DFT results

trigonal Mo2LiK3O8 (P-3m1) was studied in DFT (r2SCAN), where its E_hull equals 26 meV/atom, its cohesive energy per atom equals 4.99 eV/atom and its mass per unit volume equals 3.31 g/cm^3.
Within r²SCAN+rVV10, rhombohedral TmErGeI2 (R3m) (remark: 4f levels left out) is found to have an E_hull of 0.0 meV/atom, a mass per unit volume of 7.04 g/cm^3 and an E_form (SOC) of -1.394 eV/atom.
orthorhombic CdHg2Te2S (Cmc21) was studied in r²SCAN+rVV10, where its E_hull equals 56 meV/atom, its cohesive energy per atom equals 2.13 eV/atom, its mass per unit volume equals 7.10 g/cm^3 and its E_form (SOC) equals -0.321 eV/atom.
Within DFT (r2SCAN), orthorhombic Mg2Sr4Ba5 (Pbam) is found to have an E_hull of 29 meV/atom, a cohesive energy per atom of 1.90 eV/atom and a mass per unit volume of 2.97 g/cm^3.
monoclinic TcIrLi4O6 (C2) was studied in DFT (r2SCAN), where its E_hull equals 9 meV/atom, its cohesive energy per atom equals 4.85 eV/atom, its mass per unit volume equals 6.43 g/cm^3 and its E_form (SOC) equals -1.790 eV/atom.
Within r²SCAN+rVV10, trigonal PuLi2Br6 (P-31c) is found to have an E_hull of 0.0 meV/atom, a cohesive energy per atom of 3.42 eV/atom, a mass per unit volume of 4.86 g/cm^3 and an E_form (SOC) of -1.671 eV/atom.
monoclinic GaLaBaSe4 (P21/m) was studied in r²SCAN+rVV10, where its E_hull equals 15 meV/atom, its cohesive energy per atom equals 4.71 eV/atom and its mass per unit volume equals 5.46 g/cm^3.
beta-ditin pyrophosphate (P-1) was studied in DFT (r2SCAN), where its E_hull equals 25 meV/atom, its cohesive energy per atom equals 5.05 eV/atom, its mass per unit volume equals 4.09 g/cm^3 and its E_form (SOC) equals -2.030 eV/atom. When Sn2P2O7 (amorphous) is measured, the density is 4.009 g/cm³ (289.6 K, amorphous powder).
monoclinic MnCe2Tl2S6 (C2/m) was studied in r²SCAN+rVV10, where its E_hull equals 86 meV/atom, its cohesive energy per atom equals 4.59 eV/atom, its mass per unit volume equals 5.22 g/cm^3 and its E_form (SOC) equals -1.355 eV/atom.
Within DFT (r2SCAN), orthorhombic Sc2Cu2Ba4O9 (Fmmm) is found to have an E_hull of 8 meV/atom, a cohesive energy per atom of 5.62 eV/atom and a mass per unit volume of 5.56 g/cm^3.
rhombohedral Pm3CeCs4S8 (R-3m) was studied in r²SCAN+rVV10, where its E_hull equals 3 meV/atom, its mass per unit volume equals 4.62 g/cm^3 and its net moment μ_net not counting the promethium 4f electrons equals 1 μB per formula unit.
Within DFT (r2SCAN), monoclinic AlAgP2O7 (P21/c) is found to have an E_hull of 0.0 meV/atom, a cohesive energy per atom of 5.38 eV/atom and a mass per unit volume of 4.19 g/cm^3.
CsCuTiSe3 (P21/m) was studied in r²SCAN+rVV10, where its E_hull equals 17 meV/atom, its cohesive energy per atom equals 4.16 eV/atom and its mass per unit volume equals 5.25 g/cm^3.
Within r²SCAN+rVV10, monoclinic Bi4PaPrSr2 (P2/m) (remark: 4f levels left out) is found to have an E_hull of 12 meV/atom, a mass per unit volume of 8.04 g/cm^3 and an E_form (SOC) of -0.922 eV/atom.
Within DFT (r2SCAN), trigonal Mg2K2Ge2O7 (P-31m) is found to have an E_hull of 0.0 meV/atom, a cohesive energy per atom of 4.80 eV/atom and a mass per unit volume of 4.02 g/cm^3.
monoclinic Sc4YLa3O12 (Pm) was studied in DFT (r2SCAN), where its E_hull equals 13 meV/atom, its cohesive energy per atom equals 7.13 eV/atom and its mass per unit volume equals 5.57 g/cm^3.